Simulation summary

| compound | symmetry | method | remark | result |
|---|---|---|---|---|
| CuRhTeO6 | P-31c | r2SCAN | - | cell volume 195.5 Å³; number of formula units Z 2 |
| In6PAs3Sb2 | Pmm2 | LDA | - | conventional cell volume (12 atoms) 348.4 Å³ |
| CdSO4 | Cmcm | PBE | - | cell volume V 332.6 Å³; number of atoms in the cell 24 |
| RuMnO4 | Cmmm | PBEsol | doubtful | unit cell volume (Z = 2) 116.9 Å³ |
| ScPdPt | Cmcm | r2SCAN | - | unit cell volume 204.4 Å³; number of formula units Z 4 |
| InCu3O2 | Cmme | r2SCAN+D4 | - | volume of the conventional unit cell (24 atoms) 357.6 Å³ |
| HgMgZn2S2Se2 | P1 | PBE | - | unit cell volume 387.1 Å³; number of formula units Z 2 |
| Ti2VTe | P42/mmc | PBE | - | cell volume V (Z = 2) 132.2 Å³ |
| hcp Ir | P63/mmc | PW91 | - | cell volume V 29.13 Å³; number of atoms in the cell 2 |
| Sr2HgO2Br2 | C2/m | r2SCAN+D3(BJ) | - | unit cell volume 324.1 Å³; number of formula units Z 2 |
| Ca(BH4)2 | P3121 | HSE06 | - | unit cell volume (33 atoms) 400.3 Å³ |
| ordered Hf0.25Zr0.75Se2 | P1 | MACE-MPA-0 (machine-learned potential) | - | unit-cell volume (12 atoms) 280.3 Å³ |